Simulation summary

r2SCAN meta-GGA predicts that Ni5ScGe2 in Immm has a color coordinate L* of 79, a CIELAB a* of 4, a b* value of 6 and a C* of 7.
r2SCAN meta-GGA gives GaAgPdSc in F-43m a color coordinate L* of 72, a CIELAB a* of 13, a b* value of 11 and a C* of 17.
r2SCAN meta-GGA gives AgPt3 in P4/mmm a color coordinate L* of 87, a CIELAB a* of 0.00, a b* value of 5 and a C* of 5.
r2SCAN meta-GGA predicts that SnAu2MgSr in I-4m2 has a color coordinate L* of 83, a CIELAB a* of -4, a b* value of 10 and a C* of 11.
r2SCAN meta-GGA gives Au6LaSr2 in P6/mmm a color coordinate L* of 74, a CIELAB a* of -6, a b* value of 13 and a C* of 14.
r2SCAN meta-GGA predicts that TaZr3Si2 in Fmm2 has a color coordinate L* of 77, a CIELAB a* of 3, a b* value of 2 and a C* of 4.
r²SCAN+rVV10 predicts that PtNiTe4 in P2/m has a color coordinate L* of 85, a CIELAB a* of 0.00, a b* value of 5 and a C* of 5.
r2SCAN meta-GGA gives ZnCu6Mg5 in Immm a color coordinate L* of 89, a CIELAB a* of -6, a b* value of -3 and a C* of 6.
r2SCAN meta-GGA gives In4AgBa5 in P4/mmm a color coordinate L* of 82, a CIELAB a* of -3, a b* value of 3 and a C* of 4.
r2SCAN meta-GGA gives AlTiSb in I4/mmm a color coordinate L* of 73, a CIELAB a* of 2, a b* value of 0.00 and a C* of 2.
r2SCAN meta-GGA predicts that Cu2Ca2Ge3 in Cmcm has a color coordinate L* of 71, a CIELAB a* of -2, a b* value of -6 and a C* of 6.
r2SCAN meta-GGA predicts that Cu4PdY in F-43m has a color coordinate L* of 76, a CIELAB a* of 2, a b* value of -5 and a C* of 5.
r2SCAN meta-GGA predicts that Mo2NbTi in Fm-3m has a color coordinate L* of 79, a CIELAB a* of 1, a b* value of -1 and a C* of 1.
r2SCAN meta-GGA predicts that Al3CuPd2 in P4/mmm has a color coordinate L* of 76, a CIELAB a* of -1, a b* value of -3 and a C* of 3.
r2SCAN meta-GGA predicts that AlGa2MgSr in I-4m2 has a color coordinate L* of 81, a CIELAB a* of -2, a b* value of 5 and a C* of 5.
r²SCAN+rVV10 predicts that Sn2AgSeS3 in R-3m has a color coordinate L* of 60, a CIELAB a* of 2, a b* value of 0.00 and a C* of 2.
r2SCAN meta-GGA predicts that GaCu2Y3 in P4/mmm has a color coordinate L* of 76, a CIELAB a* of 0.00, a b* value of 7 and a C* of 7.
r²SCAN+rVV10 predicts that Bi2SnTe in P4/nmm has a color coordinate L* of 91, a CIELAB a* of 1, a b* value of 0.00 and a C* of 1.
r2SCAN meta-GGA predicts that Pd12Ti3Mg in P4/mmm has a color coordinate L* of 84, a CIELAB a* of 5, a b* value of 3 and a C* of 6.
r2SCAN meta-GGA gives Sr2MgIr2Ga in Ibam a color coordinate L* of 80, a CIELAB a* of 2, a b* value of 2 and a C* of 3.
r2SCAN meta-GGA predicts that Y2MgIr4Ga3 in P-4m2 has a color coordinate L* of 78, a CIELAB a* of 1, a b* value of -1 and a C* of 1.
r2SCAN meta-GGA gives AlCuDy in P-62m a color coordinate L* of 78, a CIELAB a* of 0.00, a b* value of 0.00 and a C* of 0.00.
r2SCAN meta-GGA gives Ti2MoPt in Fm-3m a color coordinate L* of 84, a CIELAB a* of -4, a b* value of -1 and a C* of 4.
r2SCAN meta-GGA predicts that InCd2Pd in P6_3/mmc has a color coordinate L* of 86, a CIELAB a* of 0.00, a b* value of -1 and a C* of 1.